First-principles data

Calculations on an Al3 Ni2 Ru1 Y3(21-31) slab (P-62m) (spin-restricted) with DFT-r2SCAN yield a surface formation energy of 1.5 J/m^2.
With DFT-r2SCAN, we obtain for Mg1 Rh5 Ti4 (P4/mmm) a wavelength of the reflectance dip of 580 nm and a reflectivity at the dip of 43 %.
With DFT-r2SCAN, we obtain for In9 Sc1 Y2 (P4/mmm) a n(Y 4d) per atom summed over filled states of 2.4, an E_F-referenced center of mass of the occupied Y 4d partial DOS of -2.24 eV, a n(Sc 3d) per atom summed over filled states of 2.0, an E_F-referenced center of mass of the occupied Sc 3d partial DOS of -1.69 eV, a n(In 5s) per atom summed over filled states of 1.1 and an E_F-referenced center of mass of the occupied In 5s partial DOS of -5.57 eV.
Calculations on Mg17AgZn11 (Cm) with DFT-r2SCAN yield a formation enthalpy of -0.1 eV/atom.
Calculations on Mg2Pd4Zn3 (C2/m) with DFT-r2SCAN yield a formation enthalpy of -0.6 eV/atom.
Calculations on CdI2 (P-3m1) (at 300 K) with r2SCAN+rVV10 yield a phonon frequency below which 50% of the heat is carried for a grain size of 100 nm of 33 1/cm and a phonon frequency below which 90% of the heat is carried for a grain size of 100 nm of 67 1/cm.
Calculations on the 237Np Mössbauer spectrum of NpAm2N4 (Pbam) with DFT-r2SCAN yield a Np Mössbauer shift δ (w.r.t. NpAl2) of -46 mm/s.
Calculations on Ag1 Al4 Ga1 S8 (P-42m) with DFT-r2SCAN yield a calculated volume deformation potential of the minimum direct band gap of 2.39 eV and a B of 42.9 GPa.
Calculations on Au2 Rh1 Sc1 (P4/mmm) with DFT-r2SCAN yield a N(E_F) with SOC of 0.17 per eV per atom.
With DFT-r2SCAN, we obtain for As1 Co1 V1 (F-43m) a Bader partial charge averaged over V sites of 1.15 e, a Bader partial charge averaged over Co sites of -0.46 e and a Bader partial charge averaged over As sites of -0.68 e.
Calculations on Y4SnBi3 (Pm-3m) with r2SCAN+rVV10 yield an interband ε_2 at 3 eV of 11 and an interband ε_2 at 5 eV of 7.5.
With r2SCAN shifted to the HSE06 gap, we obtain for Si (silicon) (C2/m) a calculated E_onset − E_g of 1.41 eV, an absorption threshold for vertical transitions at α = 10 μm⁻¹ of 2.94 eV, a direct-transition absorption coefficient α(589 nm) of 0.78 per μm and an ideal PCE at 0.5 μm absorber thickness (direct transitions only) of 8.7 %.